Simulation summary

Q: What does SevenNet-l3i5 (machine-learned potential) give for ordered CuIn0.5Ga0.5S2 (I-4)?
A: The conventional cell volume (16 atoms) is 325.9 Å³.

Q: What does r2SCAN+rVV10 give for AgCu2O4Sb (P2/c)?
A: The volume of the unit cell is 209.9 Å³ and the number of atoms in the cell is 16.